ScMgRh4In2 intermetallic [P4/mmm] by r2SCAN meta-GGA -> E_hull 0.0 meV/atom, cohesive energy Ec 4.81 eV/atom, N(EF) 0.22 per eV per atom, unrenormalised electronic heat capacity coefficient 4.16 mJ/(mol K²), ρ 9.25 g cm⁻³
ScZrCuZn [F-43m] by r2SCAN meta-GGA -> E_hull 54 meV/atom, cohesive energy Ec 4.01 eV/atom, N(EF) 0.70 per eV per atom, unrenormalised electronic heat capacity coefficient 6.56 mJ/(mol K²), ρ 6.18 g cm⁻³